BEEF-vdW against the same mixture relaxed again predicts that Ir24Ni11Sb (Pmmm) (compare: mixture) has a BEEF-vdW energy relative to the mixture of competing phases of 61 meV atom⁻¹.